Q: What does r²SCAN+rVV10 give for hexagonal Ru (10-10) covered by orthorhombic Pd2B (010), coincidence cell 3?
A: The interface separation energy is 3.91 J/m^2, the d_min (film–substrate) is 2.04 Å and the Φ(Pd2B) − Φ(Ru) is -0.344 eV.

Task: estimate the r²SCAN result for TiPdPt (Pnma).
Answer: enthalpy of formation -0.8 eV atom⁻¹

Task: estimate the r²SCAN result for Ga4Ti2Tb (I4/mmm) (remark: 4f moments left out).
Answer: fractional change in magnetic moment per fractional change in volume 1.17 and bulk modulus B 101 GPa

Task: estimate the r²SCAN + SOC result for n-type carriers in Mg3As2O8 (P21/c).
Answer: highest power factor normalised by the relaxation time at 300 K 2.8 ×10¹⁰ W/(m K² s), highest power factor normalised by the relaxation time at 600 K 7.8 ×10¹⁰ W/(m K² s) and highest power factor normalised by the relaxation time at 900 K 14 ×10¹⁰ W/(m K² s)

Q: What does PBE0 give for NiWO4 (P2/c) (remark: the highest polar mode's)?
A: The Γ-point TO mode frequency is 884 1/cm.

Task: estimate the r²SCAN+rVV10 and r²SCAN result for Sr2ZnBiSb (Cmc21).
Answer: electron Fröhlich coupling constant 0.264, binding energy of the electron polaron 4.7 meV, effective mass of the electron polaron 0.10 m_0, α_h 0.473, hole polaron binding energy 8.3 meV and effective mass of the hole polaron 0.29 m_0

Q: What does r²SCAN give for SnFe3Ge2 (P6/mmm) (remark: metallic, and in good metals electrons carry most of the heat)?
A: The B/G is 1.94, the longitudinal sound velocity is 5.08 km/s, the S-wave velocity V_S is 2.80 km/s, the average sound velocity is 3.12 km/s, the T_D is 372 K and the minimum phonon thermal conductivity is 0.95 W/(m K).

Q: What does r²SCAN give for Sn2Au3PdLa2 (P3m1)?
A: The Fermi-level density of states g(E_F) in the presence of SOC is 0.65 per eV per atom.

Task: estimate the PET-OMAD-S (machine-learned potential) result for B1 PbSe (uniaxial [111] strain of -3.6%).
Answer: lowest zone-centre optic mode frequency (negative when imaginary) 47.88 1/cm

Task: estimate the r²SCAN+U result for CH3CeO7S (P41).
Answer: saturation magnetisation μ_0M_s 0.081 T

Task: estimate the r²SCAN+U result for norbergite-type Fe3BO6 (T = 300 K).
Answer: cubic anharmonicity of the forces at classical thermal amplitudes as a percentage of the harmonic term 13, four-phonon percentage of the total scattering rate of heat-carrying phonons 5 and percent of lattice heat conduction due to interband phonon tunneling 8

Task: estimate the r²SCAN result for Bi2OS2 (Cmc21) (remark: signs depend on the cell's orientation).
Answer: EO coefficient r33 -10.2 pm/V, EO coefficient r42 8.25 pm/V, EO coefficient r23 6.56 pm/V, EO coefficient r51 5.88 pm/V and EO coefficient r13 0.83 pm/V